Computed values

SevenNet-l3i5 (machine-learned potential) predicts that IrPt (R-3m) has a cell volume per atom of 15.3 A^3/atom. r²SCAN gives ZnSnN₂ (Pmc2₁) a theoretical density of 6.53 g/cm³, an energy above the convex hull of competing phases of -68 meV atom⁻¹ and a cohesion energy of 3.64 eV/atom. r²SCAN gives Sr2Pd4InSi3 (P-4m2) a V_zz at the Sr nucleus of 2.42 ×10²¹ V/m², an EFG asymmetry parameter η at the Sr site of 0.22, a Sr quadrupolar coupling constant C_Q (absolute value) of 17.9 MHz, a maximum strontium nuclear quadrupole resonance (NQR) frequency of 2.96 MHz, a V_zz at the In nucleus of -5.66 ×10²¹ V/m² and an EFG asymmetry parameter η at the In site of 0.00. r²SCAN predicts that K₃Ca₂NbO₆ (C2/m) has an average electron effective mass of 1.30 m_e. r2SCAN+rVV10 shifted to the HSE06 gap predicts that CeHICl (P6₃mc) has a long-wavelength refractive index of 1.93, an ε_∞ of 3.72, a real refractive index (589 nm) of 1.96, a double refraction at long wavelengths of 0.060, a birefringence at a wavelength of 589 nm of 0.066 and an Abbe number (ν_d) of 41. r2SCAN+rVV10 predicts that hexagonal La(0001) deposited on hexagonal AlN(0001)B, coincidence cell 4 has a d_min (film–substrate) of 2.47 Å. HSE gives CaCu₂O₄ (Pmna) a calculated maximum bandgap in the neighbourhood of the Fermi energy of 2.554 eV and a calculated E_gap (HOMO-LUMO) of 2.554 eV. HSE gives Zr at the Sc position (ZrSc) in CuScHfSe₄ (Imma) (remark: further charges may be stable) a charge-state transition level (+1/0) referenced to the VBM of 0.59 eV and a charge-state transition level (+1/0) under the CBM of 0.00 eV. r2SCAN+rVV10 gives P63/mmc InSe(0001) on P-3m1 Pr2O2Se(0001) a work of separation (WoS) of 0.44 J m⁻², a d_min (film–substrate) of 3.36 Å and an interfacial dipole of -0.23 eV. r2SCAN+rVV10 gives ordered PbAs₀.₂₅P₀.₇₅ (P-1) a theoretical density of 7.07 g/cm³, an energy above the convex hull of competing phases of -5 meV atom⁻¹ and a cohesion energy of 3.33 eV/atom. r2SCAN+U+rVV10 gives CaMo₂O₄ (Fd-3m) a bulk modulus K of 151 GPa. HSE gives NaCuSe (P4/nmm) a calculated band gap of 1.22 eV. PET-OMAD-S (machine-learned potential) predicts that ScAuPd (P4/mmm) (remark: without LO-TO splitting) has a highest Γ-point phonon frequency of 235 cm⁻¹. vdW-DF-C09 predicts that AgAl2AsSe2 (I-4m2) has a cell volume per atom of 24.3 A^3/atom. r2SCAN+U+rVV10 gives Cu₂AlBr₆ (C2/m) a cell volume per atom of 28.3 A^3/atom. r2SCAN+U predicts that K₂Co₂F₇ (Ama2) has an energy above the convex hull of 18 meV atom⁻¹ and a theoretical density of 3.53 g/cm³. r2SCAN+rVV10 predicts that C₂₀H₁₄N₂O₈ (P-1) has a mean atoms-in-molecules (AIM) charge on C of 0.44 e, a mean atoms-in-molecules (AIM) charge on H of 0.28 e, a mean atoms-in-molecules (AIM) charge on O of -1.25 e and a mean atoms-in-molecules (AIM) charge on N of -1.38 e. r²SCAN gives NaNd₃Pt₈ (R3m) a formation energy from the elements of -1.04 eV/atom. r²SCAN gives SrGaF5 (C2/c) a specific heat capacity at constant volume c_V (T = 298 K) of 0.590 J g⁻¹ K⁻¹. r²SCAN predicts that Mg₄AuSn₂ (Cmmm) has a CIELAB lightness of 84, a CIE a* of -1, a yellowness (b*) of -3 and a C* of 4. HSE predicts that CoNiZnGa (I-4m2) (remark: without LO-TO splitting) has a highest Γ-point phonon frequency of 242 cm⁻¹. HSE gives NiZrSnS₃ (P2₁/m) a calculated band gap of 0.76 eV. r²SCAN gives La₃YV₄O₁₆ (C222) an elastic stiffness constant C11 of 297 GPa, an elastic stiffness constant C12 of 79.2 GPa, an elastic stiffness constant C13 of 80.7 GPa, an elastic stiffness constant C22 of 130 GPa, an elastic stiffness constant C23 of 116 GPa and an elastic stiffness constant C33 of 135 GPa. r2SCAN with HSE06 band edges gives an O self-interstitial (Oᵢ) in tetragonal SrMoO₄ (in the growth limit that most favours this defect) (remark: further charges may be stable) a formation energy with the Fermi level at midgap of 2.55 eV.